Calculated properties

## amorphous C82Si18 at 2.931 g/cm³
r2SCAN+rVV10 results
remark: a learned potential made the glass
k_min(300 K) in the Cahill-Pohl model: 1.8 W/(m·K)
high-temperature limit of the Cahill-Pohl minimum thermal conductivity: 3.6 W/(m·K)
longitudinal acoustic (LA) sound velocity vLA: 12.4 km/s
S-wave velocity: 7.33 km/s

## HfTiMoZn (space group P4mm, #99)
DFT-PBEsol results
intrinsic resistivity at 300 K: 31.0 micro-ohm cm

## MgVN₂ (space group R3̄m, #166), ferromagnetically ordered
v2-sregTM results
DOS near EF (about ±0.4 eV): 0.357 states/eV per atom
spin polarisation in the vicinity of the Fermi level: 37.32 %
largest atomic spin magnetic moment: 0.724 Bohr magnetons

## Ca₆Ag₃Sn₅ (space group Cm, #8)
DFT-r2SCAN results
formation energy from the elements: -0.62 eV atom⁻¹

## Ag₂In (space group C2/c, #15)
DFT-r2SCAN results
shortest Ag–Ag distance: 2.93 Å
shortest Ag–In bond length: 2.93 Å

## cotunnite (PbCl₂)
r2SCAN+rVV10 and r2SCAN results
hole Fröhlich coupling constant: 7.44
mean polar LO phonon energy: 23 meV

## Eu2H3Cl (space group P-3m1)
DFT-HSE06 results
theoretical direct gap Eg^dir: 1.62 eV

## V5Si3 (space group I4/mcm), (111) surface
DFT-r2SCAN results
specific surface energy: 2.59 J m⁻²

## IrAl₃ (202̄1) surface (space group P6₃/mmc, #194)
DFT-r2SCAN results
WF: 4.04 eV

## LaOF(101)/BeS(111)B heterojunction, coincidence cell 2
r2SCAN+rVV10 with HSE06 band edges results
valence band offset ΔEv (positive if lower in BeS): -1.72 eV
conduction band offset ΔEc (positive if lower in BeS): 0.592 eV

## Ba₂Zr₂N₅ (space group P4/mmm, #123)
SevenNet-0 (machine-learned potential) results
VRH shear modulus G: 28.00 GPa
Young's modulus (Voigt–Reuss–Hill average): 76.59 GPa
elastic constant C11: 127.8 GPa
elastic constant C12: 108.2 GPa
elastic constant C13: 69.25 GPa
elastic constant C33: 127.4 GPa

## Mg₄Au₂Sn (space group R3̄m, #166)
DFT-r2SCAN results
ħω_p: 5.44 eV
r.m.s. Fermi speed: 8.51 ×10⁵ m/s
bulk resistivity × electron mean free path: 15.0 ×10⁻¹⁶ Ω m²
smallest principal plasma frequency: 5.00 eV
Drude plasma energy (maximum over directions): 5.64 eV
ρλ along the most favorable axis: 13.9 ×10⁻¹⁶ Ω m²

## InGaO₃ (space group Cmc2₁, #36), +1.5% axial strain in the [100] direction
MACE-MPA-0+D3(BJ) (machine-learned potential) results
minimum optical phonon frequency ω_min at the Γ point (imaginary modes negative): 71.62 1/cm

## Cu₂TiSn (space group P4/mmm, #123)
DFT-r2SCAN results
volume-normalised absorption cross-section of a small spherical particle in water over 400–700 nm: 13 μm²/μm³
volume-normalised absorption cross-section of a small spherical particle in water over 700–1350 nm: 6.6 μm²/μm³

## Mn₆O₇F₅ (space group Cm, #8)
r2SCAN+U and HSE06 results
remark: signs depend on the cell's orientation
piezoelectric coefficient e31: 0.21 C m⁻²
piezoelectric coefficient e32: 0.00 C m⁻²
piezoelectric coefficient e33: 0.22 C m⁻²
piezoelectric coefficient e35: -0.12 C m⁻²

## Ti4CuN2 (space group R-3m), (10-17) surface
DFT-r2SCAN results
specific surface energy: 1.73 J m⁻²

## FrAgMgS₂ (space group Cmme, #67)
r2SCAN+rVV10 results
Vzz(Fr): -0.83 ×10²¹ V/m²
EFG asymmetry parameter η at the Fr site: 0.66
Vzz(Ag): -22.9 ×10²¹ V/m²
EFG asymmetry parameter η at the Ag site: 0.34
Vzz(Mg): 0.92 ×10²¹ V/m²
EFG asymmetry parameter η at the Mg site: 0.45

## Cu(111)/WSi₂N₄ monolayer junction
r2SCAN+rVV10 with HSE06 band edges results
remark: this method failed a lab check: a barrier's change between two contacts, against spectra
n-type SBH: 1.258 eV
p-type SBH: 1.436 eV

## ZrTi₂Pd₃ (space group P4/mmm, #123)
DFT-r2SCAN results
R(450 nm): 41 %
R(550 nm): 53 %
R(633 nm): 62 %
R(650 nm): 63 %

## Ag2ZnAl2 (space group C2/c)
DFT-r2SCAN results
incompressibility: 96 GPa

## ZrNb3WN5 (space group Imm2)
TM results
remark: doubtful: it includes the strain energy of another functional's geometry
formation energy from the elements: -1.03 eV atom⁻¹

## Zr₂ZnIn (110) surface (space group Pmmm, #47), 9.9 Å thick layer
vdW-DF2 results
remark: doubtful: it includes the strain energy of another functional's geometry
specific surface energy: 1.06 J m⁻²

## chalcopyrite CdSiAs2 (space group I-42d)
DFT-r2SCAN results
static dielectric constant: 13.9

## Ba₃VBS₇ (space group Pnma, #62)
r2SCAN+rVV10 shifted to the HSE06 gap results
long-wavelength index of refraction: 2.35
electronic contribution to the dielectric constant: 5.50
n(589 nm): 2.56
birefringence in the long-wavelength limit: 0.117
refractive-index anisotropy at 589 nm: 0.161
photon energy hν at the 1 per micron onset of direct absorption: 2.41 eV

## chalcopyrite MgSiP₂ (space group I4̄2d, #122)
AMSET without the carriers' screening of phonons (r2SCAN's bands fitted to HSE06's, with spin-orbit coupling) results
n-type carrier mobility at 600 K computed with AMSET: 102 cm2/V·s
peak n-type thermoelectric power factor S²σ at 600 K from AMSET: 9.7 μW/(cm K²)
Seebeck coefficient calculated with AMSET at 600 K and an electron concentration of 10¹⁹ cm⁻³: -249 μV K⁻¹
ZT at optimal n-type doping (T = 600 K, assumed κL): 0.38
AMSET electron mobility along the second-best axis at 600 K: 102 cm2/V·s
electron POP scattering rate at 600 K (undoped crystal): 43.7 per ps

## Hf₂Zr₃In₃ (space group Immm, #71)
DFT-r2SCAN results
elastic constant C44: 30.0 GPa
elastic constant C55: 72.7 GPa
elastic constant C66: 88.6 GPa

## Zn(IO3)2·2H2O (space group P-1)
r2SCAN+rVV10 results
⟨q_Bader⟩(Zn): 1.45 e
⟨q_Bader⟩(H): 0.65 e
⟨q_Bader⟩(I): 2.71 e
⟨q_Bader⟩(O): -1.18 e

## MgSiO3 post-perovskite (space group Cmcm)
DFT-r2SCAN results
hole effective mass along the c axis: 1.9 m_e
a-axis hole effective mass: 1.9 m_e
hole effective mass along the b axis: 12 m_e

## La₅B₂N₆ (space group C2/m, #12)
DFT-r2SCAN results
average atomic basin volume of lanthanum from Bader analysis: 19.6 Å3
average atomic basin volume of boron from Bader analysis: 5.5 Å3
average atomic basin volume of nitrogen from Bader analysis: 15.5 Å3

## LaPtSi (space group P6̄m2, #187)
DFT-r2SCAN results
average atomic basin volume of lanthanum from Bader analysis: 21.6 Å3
average atomic basin volume of platinum from Bader analysis: 27.5 Å3
average atomic basin volume of silicon from Bader analysis: 18.3 Å3

## Sr₂YMoO₆ (space group P2₁/c, #14)
r2SCAN+U results
per-axis rms displacement of Sr atoms from equilibrium at 0 K: 0.042 Å
per-axis rms displacement of Y atoms from equilibrium at 0 K: 0.034 Å
per-axis rms displacement of Mo atoms from equilibrium at 0 K: 0.031 Å
per-axis rms displacement of O atoms from equilibrium at 0 K: 0.061 Å

## Fe₂RhPt₃ (space group Cmmm, #65)
DFT-r2SCAN results
R(450 nm): 65 %
R(550 nm): 65 %
R(633 nm): 65 %
R(650 nm): 65 %